First-principles data

HSE06 fit to orders predicts that LiFeO2 in Pna21 (transition: Néel) has a mean-field Néel temperature by the fit to orders in HSE06 of 981 K, a Curie-Weiss temperature by the fit to orders in HSE06 of -1002 K, a magnon bandwidth by the fit to orders in HSE06 of 102 meV and a magnon speed by the fit to orders in HSE06 of 31.3 km/s.